| compound | space group | functional | volume of the conventional unit cell [Å³] | number of atoms in the cell | volume per atom [Å³] |
|---|---|---|---|---|---|
| WNb<sub>2</sub>C<sub>2</sub>Si | P6<sub>3</sub>/mmc | GGA-PBEsol | 149.6 | 12 | 12.47 |